Computed values

1. Sr4Pt3Ge (space group Pmm2): r2SCAN meta-GGA Drude plasma energy ħΩ_p 2.81 eV, root-mean-square Fermi velocity 4.54 ×10⁵ m/s, ρλ 32.4 ×10⁻¹⁶ Ω m², minimum plasma energy ħω_p 1.36 eV, max. plasma freq. 3.94 eV, product of resistivity and electron mean free path along the most favourable axis 17.9 ×10⁻¹⁶ Ω m²
2. SrAu2In6 (space group P4/mmm): r2SCAN meta-GGA Drude plasma energy ħΩ_p 6.27 eV, root-mean-square Fermi velocity 9.26 ×10⁵ m/s, ρλ 12.9 ×10⁻¹⁶ Ω m², minimum plasma energy ħω_p 4.03 eV, max. plasma freq. 7.13 eV, product of resistivity and electron mean free path along the most favourable axis 10.3 ×10⁻¹⁶ Ω m²
3. Ba-Pt-In compound Ba3Pt4In4 (space group Immm): r2SCAN meta-GGA Drude plasma energy ħΩ_p 3.29 eV, root-mean-square Fermi velocity 5.37 ×10⁵ m/s, ρλ 25.2 ×10⁻¹⁶ Ω m², minimum plasma energy ħω_p 2.65 eV, max. plasma freq. 3.88 eV, product of resistivity and electron mean free path along the most favourable axis 17.7 ×10⁻¹⁶ Ω m²
4. La5Rh2Sb (space group I4/mcm): r2SCAN meta-GGA Drude plasma energy ħΩ_p 2.03 eV, root-mean-square Fermi velocity 2.46 ×10⁵ m/s, ρλ 32.1 ×10⁻¹⁶ Ω m², minimum plasma energy ħω_p 1.55 eV, max. plasma freq. 2.23 eV, product of resistivity and electron mean free path along the most favourable axis 27.0 ×10⁻¹⁶ Ω m²
5. Pd-In-Ga compound Pd2InGa (space group P63/mmc): r2SCAN meta-GGA Drude plasma energy ħΩ_p 6.02 eV, root-mean-square Fermi velocity 9.62 ×10⁵ m/s, ρλ 13.4 ×10⁻¹⁶ Ω m², minimum plasma energy ħω_p 4.24 eV, max. plasma freq. 6.73 eV, product of resistivity and electron mean free path along the most favourable axis 10.8 ×10⁻¹⁶ Ω m²
6. Mn2NiN (manganese nickel nitride) (space group P63/mmc): r2SCAN meta-GGA Drude plasma energy ħΩ_p 3.18 eV, root-mean-square Fermi velocity 2.91 ×10⁵ m/s, ρλ 15.2 ×10⁻¹⁶ Ω m², minimum plasma energy ħω_p 2.59 eV, max. plasma freq. 3.43 eV, product of resistivity and electron mean free path along the most favourable axis 13.2 ×10⁻¹⁶ Ω m²
7. ScPtZn (space group Cmcm): r2SCAN meta-GGA Drude plasma energy ħΩ_p 4.86 eV, root-mean-square Fermi velocity 5.92 ×10⁵ m/s, ρλ 13.7 ×10⁻¹⁶ Ω m², minimum plasma energy ħω_p 3.77 eV, max. plasma freq. 6.09 eV, product of resistivity and electron mean free path along the most favourable axis 10.0 ×10⁻¹⁶ Ω m²
8. Ni3Ge2 (nickel germanide) (space group Cmcm): r2SCAN meta-GGA Drude plasma energy ħΩ_p 5.38 eV, root-mean-square Fermi velocity 6.12 ×10⁵ m/s, ρλ 10.8 ×10⁻¹⁶ Ω m², minimum plasma energy ħω_p 4.46 eV, max. plasma freq. 6.79 eV, product of resistivity and electron mean free path along the most favourable axis 7.46 ×10⁻¹⁶ Ω m²
9. Pd-Pt-Cu compound Pd3PtCu12 (space group P4/mmm): r2SCAN meta-GGA Drude plasma energy ħΩ_p 6.71 eV, root-mean-square Fermi velocity 7.35 ×10⁵ m/s, ρλ 8.83 ×10⁻¹⁶ Ω m², minimum plasma energy ħω_p 6.68 eV, max. plasma freq. 6.76 eV, product of resistivity and electron mean free path along the most favourable axis 8.64 ×10⁻¹⁶ Ω m²
10. Sr-Y-Mg compound SrYMg2 (space group P4/mmm): r2SCAN meta-GGA Drude plasma energy ħΩ_p 3.20 eV, root-mean-square Fermi velocity 3.87 ×10⁵ m/s, ρλ 20.2 ×10⁻¹⁶ Ω m², minimum plasma energy ħω_p 2.85 eV, max. plasma freq. 3.80 eV, product of resistivity and electron mean free path along the most favourable axis 15.3 ×10⁻¹⁶ Ω m²
11. Zn-In-Bi compound Zn2In2Bi (space group P4/mbm): r2SCAN meta-GGA Drude plasma energy ħΩ_p 6.83 eV, root-mean-square Fermi velocity 10.9 ×10⁵ m/s, ρλ 11.9 ×10⁻¹⁶ Ω m², minimum plasma energy ħω_p 6.69 eV, max. plasma freq. 6.90 eV, product of resistivity and electron mean free path along the most favourable axis 11.7 ×10⁻¹⁶ Ω m²
12. V-Au-Sn compound V6AuSn (space group Pm-3): r2SCAN meta-GGA Drude plasma energy ħΩ_p 1.76 eV, root-mean-square Fermi velocity 1.24 ×10⁵ m/s, ρλ 20.9 ×10⁻¹⁶ Ω m²
13. Ba-Pt-Au-Sn compound Ba2Pt4AuSn3 (space group P-4m2): r2SCAN meta-GGA Drude plasma energy ħΩ_p 4.21 eV, root-mean-square Fermi velocity 5.77 ×10⁵ m/s, ρλ 16.6 ×10⁻¹⁶ Ω m², minimum plasma energy ħω_p 2.60 eV, max. plasma freq. 4.81 eV, product of resistivity and electron mean free path along the most favourable axis 12.7 ×10⁻¹⁶ Ω m²
14. LaPtSn2 (space group Immm): r2SCAN meta-GGA Drude plasma energy ħΩ_p 3.32 eV, root-mean-square Fermi velocity 5.12 ×10⁵ m/s, ρλ 25.2 ×10⁻¹⁶ Ω m², minimum plasma energy ħω_p 2.37 eV, max. plasma freq. 3.89 eV, product of resistivity and electron mean free path along the most favourable axis 18.7 ×10⁻¹⁶ Ω m²
15. SiTe8V4 (space group F-43m): r2SCAN+rVV10 Drude plasma energy ħΩ_p 1.23 eV, root-mean-square Fermi velocity 1.34 ×10⁵ m/s, ρλ 90.4 ×10⁻¹⁶ Ω m², spin polarisation of the current -68 %
16. Y-Rh-Zn compound Y5Rh4Zn (space group P4/mmm): r2SCAN meta-GGA Drude plasma energy ħΩ_p 3.79 eV, root-mean-square Fermi velocity 4.85 ×10⁵ m/s, ρλ 18.4 ×10⁻¹⁶ Ω m², minimum plasma energy ħω_p 3.14 eV, max. plasma freq. 4.07 eV, product of resistivity and electron mean free path along the most favourable axis 15.3 ×10⁻¹⁶ Ω m²